| Compound | Symmetry | Theory | Remark | Result |
|---|---|---|---|---|
| tetragonal GaAl₂P₃ | I4̄m2 | DFT-PBEsol | - | unit cell volume (12 atoms) 244.2 Å³ |
| Sr2LiAl7 | P-4m2 | DFT-r2SCAN | - | unit cell volume (10 atoms) 223.1 Å³; volume per atom 22.31 Å³ |
| orthorhombic Pb₃Ge₅ | Pmm2 | DFT-PBEsol | - | unit cell volume 233.1 Å³; number of atoms in the cell 8; volume per atom 29.14 Å³ |
| cubic ZrNi₅ | F4̄3m | r²SCAN+rVV10 | - | unit cell volume (Z = 4) 289.1 Å³ |
| tetragonal KTl₃Cr₂V₂F₁₂ | P4̄m2 | DFT-r2SCAN | - | unit cell volume (20 atoms) 296.2 Å³ |
| cubic CsNaF₃ | Pm3̄m | DFT-PBE | doubtful | unit cell volume 95.81 Å³; number of atoms in the cell 5 |
| cubic BaPbO₃ | Pm3̄m | DFT-PBEsol | - | unit cell volume 78.39 Å³; number of formula units Z 1; volume per atom 15.68 Å³ |
| MnTcBr4Cl2 | C2 | r²SCAN+U | - | unit cell volume 460.3 Å³; number of atoms in the cell 16 |